r2SCAN predicts that monoclinic Mg8PdBi2 (No. 12) has an absorptive part of the interband relative permittivity at 0.5 eV of 52, an absorptive part of the interband relative permittivity at 0.75 eV of 43, an absorptive part of the interband relative permittivity at 1 eV of 34, an absorptive part of the interband relative permittivity at 1.25 eV of 26, an absorptive part of the interband relative permittivity at 1.5 eV of 24 and an absorptive part of the interband relative permittivity at 2 eV of 20.